First-principles data

r2SCAN+rVV10 run on ThSe2 in Fm-3m finished: net moment = 0.00 μB/formula unit
DFT-r2SCAN run on LaIrSe3 in Pnma finished: net moment = 0.00 μB/formula unit
DFT-r2SCAN run on Nb2MnVPt4 in Cmmm (remark: another spin order may be lower) finished: net moment = 3.80 μB/formula unit
DFT-r2SCAN run on UNbO5 in C2/m finished: net moment = 0.00 μB/formula unit